Calculated properties

Sb in place of Si at the interface of NiSi2(111) on Si(111), type B, 1.95×10¹⁴ per cm² by r2SCAN (remark: a nearly equal site gives another shift; a lone dopant may differ; an idealized interface; this method failed its lab check) -> electron Schottky barrier height 0.39 eV, p-type Schottky barrier height 0.39 eV
tetragonal GaPd5Y2 in I4mm by r2SCAN -> shear modulus G 34.6 GPa, elastic modulus 93.4 GPa, Poisson's ratio 0.35, mass per unit volume 9.05 g/cm^3, incompressibility K 102 GPa, universal anisotropic index 0.58
CeMg2Si2-type Pd2BaAs2(101), terminated by half a plane of Pd, with As beneath by r2SCAN -> scalar surface stress ½ Tr f (positive if tensile) 0.9 N/m
orthorhombic Zn5MgBa12 in Immm by r2SCAN -> μ_0M_s 0.016 T, spin polarisation at the Fermi level 10 %
CsCaTiBr6 in C2 by r²SCAN+U+rVV10 -> m_e* (DOS) 5.4 mₑ, N_C (300 K) 3.2e+20 per cm³, gap to the next-higher conduction band in the same spin channel 0.06 eV, absolute energy difference between the majority- and minority-spin conduction band edges 0.68 eV, hole effective mass 8.9 mₑ, DOS effective mass m*_DOS (holes) 3.9 mₑ
MgRuGa in Pmmm by r2SCAN -> real dielectric function ε_1(633 nm) -4.0, absorptive part ε_2 of the complex permittivity for 633 nm light 9.0
RbYPo2 in R-3m by r²SCAN+rVV10 shifted to the HSE06 gap -> theoretical blueshift of the absorption onset from the bandgap 0.77 eV, threshold energy for direct absorption of 10 per micrometer 2.59 eV, direct optical absorption coefficient α at λ = 589 nm 0.00 per μm, maximum theoretical PV efficiency for a 0.5-micrometer-thick absorber (direct absorption only) 8.4 %
orthorhombic Zn4TiHf in Pmmm by r2SCAN -> magnetization M 0.0 μ_B/atom
orthorhombic PbGaO4B in Pnma, at T = 300 K by r2SCAN -> phonon frequency below which 50% of the heat is carried for a grain size of 100 nm 52 cm-1, phonon frequency below which 90% of the heat is carried for a grain size of 100 nm 262 cm-1
monoclinic Ba2S3 in Cm by r²SCAN+rVV10 -> minimum S–S interatomic distance 2.12 Å, d_NN(Ba–S) 3.11 Å
triclinic TaYCaSrO6(112) in P-1 by r2SCAN -> surface energy 1.3 J m-2
Al2Te5 in Cmc21 by rVV10 -> average volume per atom 34 Å³ per atom
Ta0.52Ti0.48O2.26 glass by r²SCAN+rVV10 (remark: a learned potential made the glass) -> harmonic specific heat at 500 K 0.465 J/(g K), harmonic specific heat at 600 K 0.483 J/(g K)
TbTl in Pm-3m by r2SCAN -> average QTAIM atomic volume of Tb 20.3 Å^3, average QTAIM atomic volume of Tl 33.7 Å^3
cubic AlIrCoZr in F-43m by r2SCAN -> average volume per atom 15 Å³ per atom
monoclinic GaCsBr3 in P21/c by r²SCAN+rVV10 -> absolute value of the nuclear quadrupole coupling constant of gallium 38.1 MHz, highest Ga NQR frequency 19.1 MHz
trigonal ZnCu4Pd7 in P-3m1 by r2SCAN -> average volume per atom 14 Å³ per atom
tetragonal GaZn2Sr3 in P4/mmm by r2SCAN -> ⟨q_Bader⟩(Sr) 1.25 e, ⟨q_Bader⟩(Zn) -1.19 e, ⟨q_Bader⟩(Ga) -1.37 e
tetragonal ReSc2Si2 in P4/mbm by r2SCAN -> E_form -0.8 eV/atom
half-Heusler TiNiGe in F-43m by r2SCAN -> E_form -0.7 eV/atom
Mo3Se4 in R-3m by PBEsol+SOC (remark: not the ground state; doubtful: a missing or small moment may come from starting with too little spin, or none) -> magnetization M 0.2 μ_B/atom
tetragonal AuLa5Te4 in I4/m by r²SCAN+rVV10 -> reflectivity for light of wavelength 450 nm 23 %, reflectivity for light of wavelength 550 nm 18 %, reflectivity for light of wavelength 633 nm 27 %, reflectivity for light of wavelength 650 nm 31 %
tetragonal vanadium beryllide (VBe12) in I4/mmm by r2SCAN -> ⟨q_Bader⟩(V) 0.84 e, ⟨q_Bader⟩(Be) 1.04 e
rhombohedral Cu2CaSr in R3m by r²SCAN+rVV10 -> wavelength of the dip in reflectivity 410 nm, reflectance at the dip 37 %